Computed values

At the DFT (r2SCAN) level, Ga$_{6}$(BO$_{3}$)$_{5}$F$_{3}$ [No. 176] shows a V$_{zz}$ at the Ga nucleus of 2.23 ×10²¹ V/m², an asymmetry parameter of the electric field gradient at Ga of 0.25, an absolute value of the nuclear quadrupole coupling constant of gallium of 9.23 MHz, a maximum gallium nuclear quadrupole resonance (NQR) frequency of 4.66 MHz, a V$_{zz}$ at the F nucleus of -8.16 ×10²¹ V/m² and an asymmetry parameter of the electric field gradient at F of 0.58.
At the DFT (r2SCAN) level, La$_{3}$Ni$_{7}$Pd$_{2}$ [No. 166] shows a mean Bader effective charge Q$_{B}$ of La of 1.29 e, a mean Bader effective charge Q$_{B}$ of Ni of -0.40 e and a mean Bader effective charge Q$_{B}$ of Pd of -0.55 e.
According to r²SCAN+rVV10, amorphous Y35Si30B27Al8 oxide (remark: a learned potential made the glass) has a minimum thermal conductivity at 300 K (Cahill-Pohl model) of 1.1 W/(m K), a Cahill–Pohl κ$_{min}$(T → ∞) of 1.3 W/(m K), a longitudinal speed of sound of 6.06 km/s and a transverse sound velocity v$_{t}$ of 3.24 km/s.
According to PBEsol+DMFT, AuCd-type MoIr (-2% uniaxial deformation along [001]) has a theoretical band gap of 0.00 eV. As measured, unstrained MoIr (Pmma) has a band gap of 0 eV (a metal, no gap).
At the r²SCAN+U level, RbMo(SO4)2 [P-3] (at 300 K) shows a median velocity of phonons carrying heat along the worst-conducting direction of 1.6 km/s.
According to DFT (r2SCAN), MgHf$_{2}$ZrIr$_{4}$ [No. 166] has a net magnetization of 0.17 μB per atom.
At the r²SCAN+rVV10 level, CsRbTlBi [No. 44] shows an onset of interband transitions of 0.63 eV, an absorptance averaged over the solar spectrum in the opaque limit of 65 %, a VLT (10 nm film) of 48 %, a hyperbolic bandwidth of 0.00 eV and an average interband ε₂ between 800 and 2500 nm of 9.1.
At the hybrid DFT (HSE06) level, Ca$_{4}$MnF$_{10}$ [No. 166] shows a theoretical band gap of 6.45 eV.